DFT results

According to r²SCAN, Al2TaZr (space group Pnma) has a zirconium 4d density of states at the Fermi energy per eV per zirconium atom of 0.57, a tantalum 5d density of states at the Fermi energy per eV per tantalum atom of 0.67 and an aluminum 3p density of states at the Fermi energy per eV per aluminum atom of 0.15.

According to r²SCAN, Fe15GaGe4 (space group P4/mmm) has an iron 3d density of states at the Fermi energy per eV per iron atom of 0.34, a gallium 4s density of states at the Fermi energy per eV per gallium atom of 0.026, a gallium 4p density of states at the Fermi energy per eV per gallium atom of 0.27, a germanium 4s density of states at the Fermi energy per eV per germanium atom of 0.039 and a germanium 4p density of states at the Fermi energy per eV per germanium atom of 0.33.

According to r²SCAN, PtRh5Zr6 (space group Immm) has a zirconium 4d density of states at the Fermi energy per eV per zirconium atom of 0.87, a rhodium 4d density of states at the Fermi energy per eV per rhodium atom of 0.53 and a platinum 5d density of states at the Fermi energy per eV per platinum atom of 0.29.

According to r2SCAN+rVV10, MnCe3Na4Se8 (space group R-3m) has a cerium 5d density of states at the Fermi energy per eV per cerium atom of 0.009, a cerium 4f density of states at the Fermi energy per eV per cerium atom of 4.66, a manganese 3d density of states at the Fermi energy per eV per manganese atom of 0.005 and a selenium 4p density of states at the Fermi energy per eV per selenium atom of 0.006.

At the r²SCAN level, Sc6IrZn3 (space group P21/m) shows a scandium 3d density of states at the Fermi energy per eV per scandium atom of 0.80, an iridium 5d density of states at the Fermi energy per eV per iridium atom of 0.12 and a zinc 3d density of states at the Fermi energy per eV per zinc atom of 0.019.

At the r²SCAN level, SrMg3Ir2 (space group P6/mmm) shows a strontium 4d density of states at the Fermi energy per eV per strontium atom of 0.36 and an iridium 5d density of states at the Fermi energy per eV per iridium atom of 0.57.

According to r²SCAN, Heusler TiFe2Sb has an iron 3d density of states at the Fermi energy per eV per iron atom of 0.38, a titanium 3d density of states at the Fermi energy per eV per titanium atom of 0.16, an antimony 5s density of states at the Fermi energy per eV per antimony atom of 0.008 and an antimony 5p density of states at the Fermi energy per eV per antimony atom of 0.087.

According to r²SCAN, Sn2CuNi (space group Pmma) has a nickel 3d density of states at the Fermi energy per eV per nickel atom of 0.51, a copper 3d density of states at the Fermi energy per eV per copper atom of 0.11, a tin 5s density of states at the Fermi energy per eV per tin atom of 0.083 and a tin 5p density of states at the Fermi energy per eV per tin atom of 0.38.

According to r²SCAN, FeMgY (space group C2/m) has an yttrium 4d density of states at the Fermi energy per eV per yttrium atom of 1.00 and an iron 3d density of states at the Fermi energy per eV per iron atom of 0.56.

According to r²SCAN, Pd5AuIn6 (space group Cmmm) has a palladium 4d density of states at the Fermi energy per eV per palladium atom of 0.19, a gold 5d density of states at the Fermi energy per eV per gold atom of 0.079, an indium 5s density of states at the Fermi energy per eV per indium atom of 0.13 and an indium 5p density of states at the Fermi energy per eV per indium atom of 0.27.

According to r²SCAN, SnRh3B (space group R-3m) has a rhodium 4d density of states at the Fermi energy per eV per rhodium atom of 0.81, a tin 5s density of states at the Fermi energy per eV per tin atom of 0.13, a tin 5p density of states at the Fermi energy per eV per tin atom of 0.18 and a boron 2p density of states at the Fermi energy per eV per boron atom of 0.086.

According to r2SCAN+rVV10, BiGa4As3 (space group Amm2) has a gallium 4s density of states at the Fermi energy per eV per gallium atom of 0.003, a gallium 4p density of states at the Fermi energy per eV per gallium atom of 0.004, a bismuth 6s density of states at the Fermi energy per eV per bismuth atom of 0.00, a bismuth 6p density of states at the Fermi energy per eV per bismuth atom of 0.025, an arsenic 4s density of states at the Fermi energy per eV per arsenic atom of 0.002 and an arsenic 4p density of states at the Fermi energy per eV per arsenic atom of 0.006.

According to r²SCAN, Zn4TaZr5 (space group P4/mmm) has a zirconium 4d density of states at the Fermi energy per eV per zirconium atom of 0.66, a tantalum 5d density of states at the Fermi energy per eV per tantalum atom of 1.15 and a zinc 3d density of states at the Fermi energy per eV per zinc atom of 0.010.

According to r²SCAN, Al9Ca2Sr3 (space group R-3m) has a strontium 4d density of states at the Fermi energy per eV per strontium atom of 0.40, a calcium 3d density of states at the Fermi energy per eV per calcium atom of 0.30 and an aluminum 3p density of states at the Fermi energy per eV per aluminum atom of 0.31.

At the r²SCAN level, Bi2PtPd4 (space group C2/m) shows a palladium 4d density of states at the Fermi energy per eV per palladium atom of 0.28, a platinum 5d density of states at the Fermi energy per eV per platinum atom of 0.34, a bismuth 6s density of states at the Fermi energy per eV per bismuth atom of 0.069 and a bismuth 6p density of states at the Fermi energy per eV per bismuth atom of 0.39.

According to r²SCAN, Ag5Pt (space group Cmmm) has a platinum 5d density of states at the Fermi energy per eV per platinum atom of 0.25 and a silver 4d density of states at the Fermi energy per eV per silver atom of 0.041.